Simulation summary

## tetragonal Zr2CuAg (#99)
DFT-r2SCAN results
volume: 18.7 Å³ per atom